First-principles data

La₆CrGe₂Se₁₄ (P1, no. 1) / r2SCAN+rVV10 / magnetic moment per atom: 0.17 μB/atom
Co₂MnGe (Fm3̄m, no. 225) / r2SCAN+D3 / magnetic moment per atom: 1.25 μB/atom; vs measured: saturation moment per atom = 1.27 μB (low temperature compared to Tc, SQUID magnetometry)